Simulation summary

UPtGe in I41md
functional: r2SCAN
density: 13.14 g/cm³
energy above competing phases: 54 meV/atom
cohesive energy: 5.82 eV/atom
states at Fermi level: 0.64 per eV per atom

lithium aluminum disulfide in R32
functional: r2SCAN
density: 1.65 g/cm³
energy above competing phases: 118 meV/atom
cohesive energy: 4.13 eV/atom

Ca3Cu3ZnAl in Cmc21
functional: r2SCAN
density: 4.03 g/cm³
cohesive energy: 3.05 eV/atom
states at Fermi level: 0.561 per eV per atom

Na2CuCdF7 in Imma
functional: r2SCAN
density: 4.11 g/cm³
energy above competing phases: 17 meV/atom
cohesive energy: 3.61 eV/atom

YCu3Al4O12 in Im-3
functional: r2SCAN
density: 5.36 g/cm³
cohesive energy: 5.61 eV/atom

zirconium orthosilicate in I41/amd
functional: r2SCAN+rVV10
density: 4.66 g/cm³
energy above competing phases: -51 meV/atom
cohesive energy: 7.18 eV/atom
measured: density 4.7 g/cm³ (zircon, mineral)

BaS in Cmcm
functional: r2SCAN
density: 4.57 g/cm³
energy above competing phases: 134 meV/atom
cohesive energy: 4.79 eV/atom
measured: BaS (Fm-3m): density 4.25 g/cm³ (given as specific gravity), cohesive energy 217.6 kcal/mol

B8As4Bi3Sb in I-4m2
functional: PBE
density: 6.982 g/cm³
mean distance to the nearest neighbour: 2.179 Å
lattice constant a: 7.230 Å
lattice constant c: 10.33 Å
mean distance from Sb to its 4 nearest neighbours: 2.266 Å
mean distance from Bi to its 4 nearest neighbours: 2.320 Å

InHSe2 in Cmc21
functional: vdW-DF-cx
density: 5.03 g/cm³
energy above competing phases: 24 meV/atom

ScZrIn2 in P4/mmm
functional: r2SCAN
density: 6.88 g/cm³
cohesive energy: 4.12 eV/atom
states at Fermi level: 0.567 per eV per atom

Dy3TiBi5 in P63/mcm
functional: r2SCAN+rVV10
density: 10.92 g/cm³
energy above competing phases: 60 meV/atom
states at Fermi level: 0.33 per eV per atom

CrHf(BO3)2 in P-1
functional: r2SCAN+U
density: 5.61 g/cm³

Ba2Pd4GaSn in Pnnm
functional: r2SCAN+rVV10
density: 7.56 g/cm³
cohesive energy: 4.29 eV/atom
states at Fermi level: 0.472 per eV per atom

Na2AgPb in Cmcm
functional: r2SCAN
density: 5.69 g/cm³
energy above competing phases: 46 meV/atom
cohesive energy: 2.10 eV/atom
states at Fermi level: 0.26 per eV per atom

KNbS2 in P63/mmc
functional: rev-vdW-DF2
density: 4.09 g/cm³
energy above competing phases: 5 meV/atom

As4O4Cl12 in I-4
functional: r2SCAN+D4
density: 2.85 g/cm³
energy above competing phases: 64 meV/atom

ScPtHg in F-43m
functional: r2SCAN
density: 11.14 g/cm³
cohesive energy: 4.09 eV/atom
states at Fermi level: 0.51 per eV per atom

rock-salt indium monotelluride
functional: r2SCAN+rVV10
density: 6.77 g/cm³
cohesive energy: 2.95 eV/atom
states at Fermi level: 0.476 per eV per atom
measured: InTe (tetragonal, I4/mcm): density 6.29 g/cm³

As4O9F2 in I4/m
functional: r2SCAN+rVV10
density: 3.99 g/cm³
cohesive energy: 4.05 eV/atom

lithium thioantimonite in R3m
functional: r2SCAN
density: 2.83 g/cm³
energy above competing phases: 39 meV/atom
cohesive energy: 3.37 eV/atom

RbNaMg2F6 in Pmm2
functional: r2SCAN
density: 3.57 g/cm³
energy above competing phases: 28 meV/atom
cohesive energy: 4.55 eV/atom

calcite-type VBO3 in R-3c
functional: r2SCAN+rVV10
density: 4.11 g/cm³
energy above competing phases: -16 meV/atom
cohesive energy: 6.64 eV/atom

potassium hexabromohafnate in P21/c
functional: r2SCAN
density: 4.01 g/cm³
energy above competing phases: -60 meV/atom
cohesive energy: 3.63 eV/atom

Sc2Cu in I4/mmm
functional: PBE
density: 4.23 g/cm³
energy above competing phases: 58 meV/atom
cohesive energy: 4.07 eV/atom
states at Fermi level: 1.43 per eV per atom

Sr2IrTaO6 in P21/c
functional: r2SCAN
density: 8.48 g/cm³
energy above competing phases: 10 meV/atom
cohesive energy: 6.25 eV/atom

manganese trifluoride in C2/c
functional: r2SCAN+U
density: 3.69 g/cm³
energy above competing phases: -92 meV/atom
measured: density 3.701 g/cm³ (monoclinic, VF3 type, powder, 291 K, X-ray diffraction)

rubidium cobalt trichloride in Pm-3m
functional: r2SCAN+U+rVV10
density: 3.55 g/cm³
energy above competing phases: 14 meV/atom

Th2N2Te in I4/mmm
functional: rev-vdW-DF2
density: 9.44 g/cm³
measured: density 9.44 g/cm³ ((Na0.25Bi0.75)2O2Cl type, X-ray density)

Sc2PtSi in Fm-3m
functional: r2SCAN
density: 7.23 g/cm³
energy above competing phases: 195 meV/atom
cohesive energy: 5.50 eV/atom
states at Fermi level: 0.46 per eV per atom

LiTlO2 in R-3m
functional: r2SCAN
density: 8.49 g/cm³
cohesive energy: 3.57 eV/atom

ZnFe5O8 in F-43m
functional: r2SCAN+U
density: 5.16 g/cm³
energy above competing phases: 8 meV/atom

Li2ThP2 in P-3m1
functional: r2SCAN
density: 4.92 g/cm³
energy above competing phases: -44 meV/atom
cohesive energy: 4.40 eV/atom